When AlCaSiH [P3m1] is calculated with G0W0@r2SCAN, before the exciton, the theoretical G0W0 band gap without excitonic effects is 1.17 eV.